DFT results

[r2SCAN] Li4Mg in R-3m: magnetic moment per formula unit = 0.00 μB
[HSE06] Ti2WCo3Ge3 in Amm2 (remark: another spin order may be lower): total magnetic moment per formula unit = 2.98 μB
[r²SCAN+U] CuCdO2 in No. 67: magnetic moment per formula unit = 0.00 μB
[MS2] rutile vanadium dioxide in No. 136: total magnetic moment per formula unit = 1.00 μB
[r2SCAN] VNiPt in No. 63: net magnetic moment = 1.38 μB/formula unit
[LDA+U] CaCrF6 in No. 148: total magnetic moment = 2.0 μB per formula unit
[TPSS] MnRh2Ga in I4/mmm (remark: another spin order may be lower): magnetic moment per formula unit = 4.15 μB
[r²SCAN+U] CoGeNb2O8 in No. 12: net moment = 0.00 μB/formula unit
[r²SCAN+rVV10] Cs2KYbBr6 in No. 225: magnetic moment = 0.00 μB/formula unit
[r2SCAN] MnPd5 in P-62m: total spin moment = 5.60 μB/formula unit
[r2SCAN] ZnCo2Te4 in No. 227: total spin moment = 0.00 μB/formula unit
[r2SCAN] Zn3WO6 in No. 205: net moment = 0.00 μB/formula unit
[r²SCAN+D3(BJ)] ZrV2Se6 in No. 162 (remark: another spin order may be lower): net moment per formula unit = 2.25 μB
[PBEsol+SOC] Fe3Ga in No. 223: total magnetic moment per formula unit = 6.68 μB
[r2SCAN] Y5CuTe4 in I4/m: magnetic moment = 0.00 μB per formula unit
[r²SCAN+D4] Zr3As2Se4 in No. 71: magnetic moment = 0.00 μB/formula unit